Calculated properties

triclinic C15H9F5N2O2SSe (P-1, triclinic) by r2SCAN+rVV10 -> N 2p electron count per atom (filled states) 2.7, DOS-weighted average of E − E_VBM over occupied N 2p states -5.34 eV, Se 4p electron count per atom (filled states) 3.7, DOS-weighted average of E − E_VBM over occupied Se 4p states -2.92 eV, S 3p electron count per atom (filled states) 1.3, DOS-weighted average of E − E_VBM over occupied S 3p states -10.60 eV
triclinic AgIBr (P-1, triclinic) by r2SCAN+rVV10 -> Ag 4d electron count per atom (filled states) 9.9, DOS-weighted average of E − E_VBM over occupied Ag 4d states -2.90 eV, I 5p electron count per atom (filled states) 5.0, DOS-weighted average of E − E_VBM over occupied I 5p states -2.57 eV, Br 4p electron count per atom (filled states) 5.5, DOS-weighted average of E − E_VBM over occupied Br 4p states -2.76 eV
monoclinic Na4CdUO6 (C2/m, monoclinic) by DFT-r2SCAN -> O 2p electron count per atom (filled states) 4.9, DOS-weighted average of E − E_VBM over occupied O 2p states -1.72 eV
rock salt praseodymium monophosphide by r2SCAN+rVV10 -> Pr 5d electron count per atom (filled states) 2.0, P 3p electron count per atom (filled states) 3.9, occupied P 3p band centre relative to E_F -1.81 eV
La6Si2ON (Fm-3m) by DFT-r2SCAN -> La 5d electron count per atom (filled states) 1.9, occupied La 5d band centre relative to E_F -2.07 eV, La 4f electron count per atom (filled states) 0.2, occupied La 4f band centre relative to E_F -2.10 eV, Si 3p electron count per atom (filled states) 3.0, occupied Si 3p band centre relative to E_F -2.00 eV
tetragonal YRh5InAs2 (P4/mmm, tetragonal) by DFT-r2SCAN -> Y 4d electron count per atom (filled states) 1.9, occupied Y 4d band centre relative to E_F -3.30 eV, Rh 4d electron count per atom (filled states) 8.3, occupied Rh 4d band centre relative to E_F -2.54 eV, In 5s electron count per atom (filled states) 1.1, occupied In 5s band centre relative to E_F -6.21 eV
monoclinic C9H10AgNO3 (P2_1, monoclinic) by r2SCAN+rVV10 -> Ag 4d electron count per atom (filled states) 9.8, DOS-weighted average of E − E_VBM over occupied Ag 4d states -2.45 eV, C 2p electron count per atom (filled states) 2.7, DOS-weighted average of E − E_VBM over occupied C 2p states -5.44 eV, O 2p electron count per atom (filled states) 4.7, DOS-weighted average of E − E_VBM over occupied O 2p states -4.43 eV
orthorhombic Pr2SnS5 (Pbam, orthorhombic) by DFT-r2SCAN -> Pr 5d electron count per atom (filled states) 1.8, Sn 5s electron count per atom (filled states) 1.2, DOS-weighted average of E − E_VBM over occupied Sn 5s states -8.21 eV, Sn 5p electron count per atom (filled states) 1.9, S 3p electron count per atom (filled states) 4.7, DOS-weighted average of E − E_VBM over occupied S 3p states -2.68 eV
cubic CaCd3O4 (Pm-3m, cubic) by DFT-r2SCAN -> Cd 4d electron count per atom (filled states) 9.9, DOS-weighted average of E − E_VBM over occupied Cd 4d states -6.94 eV, O 2p electron count per atom (filled states) 5.3, DOS-weighted average of E − E_VBM over occupied O 2p states -2.07 eV
monoclinic C12H17NO6 (P2_1, monoclinic) by r2SCAN+rVV10 -> N 2p electron count per atom (filled states) 4.0, DOS-weighted average of E − E_VBM over occupied N 2p states -6.97 eV
tetragonal Ti2Mn2Ir2AlSi (P-4m2, tetragonal) by DFT-r2SCAN -> Ti 3d electron count per atom (filled states) 2.9, occupied Ti 3d band centre relative to E_F -2.85 eV, Mn 3d electron count per atom (filled states) 6.1, occupied Mn 3d band centre relative to E_F -1.66 eV, Ir 5d electron count per atom (filled states) 8.0, occupied Ir 5d band centre relative to E_F -4.06 eV
tetragonal Ac2Fe3CoSi4 (P-4m2, tetragonal) by DFT-r2SCAN -> Co 3d electron count per atom (filled states) 7.9, occupied Co 3d band centre relative to E_F -2.15 eV, Si 3p electron count per atom (filled states) 3.0, occupied Si 3p band centre relative to E_F -3.02 eV
trigonal RbTlNiCl6 (P312, trigonal) by r2SCAN+U+rVV10 -> Rb 4p electron count per atom (filled states) 6.0, DOS-weighted average of E − E_VBM over occupied Rb 4p states -8.53 eV, Tl 6s electron count per atom (filled states) 1.0, DOS-weighted average of E − E_VBM over occupied Tl 6s states -5.81 eV, Tl 6p electron count per atom (filled states) 1.3, Ni 3d electron count per atom (filled states) 8.3
AgBiS2 (R-3m) by DFT-r2SCAN -> Ag 4d electron count per atom (filled states) 9.9, DOS-weighted average of E − E_VBM over occupied Ag 4d states -3.37 eV, Bi 6s electron count per atom (filled states) 2.0, DOS-weighted average of E − E_VBM over occupied Bi 6s states -10.53 eV, Bi 6p electron count per atom (filled states) 2.2, S 3p electron count per atom (filled states) 4.8
tetragonal TiSnO4 (I4_1md, tetragonal) by DFT-r2SCAN -> O 2p electron count per atom (filled states) 5.0, DOS-weighted average of E − E_VBM over occupied O 2p states -2.60 eV
monoclinic Cs2S2O8 (cesium peroxydisulfate) (P2_1/c, monoclinic) by DFT-r2SCAN -> Cs 5p electron count per atom (filled states) 6.0, DOS-weighted average of E − E_VBM over occupied Cs 5p states -5.44 eV, S 3p electron count per atom (filled states) 1.3, DOS-weighted average of E − E_VBM over occupied S 3p states -5.75 eV, O 2p electron count per atom (filled states) 4.7, DOS-weighted average of E − E_VBM over occupied O 2p states -2.78 eV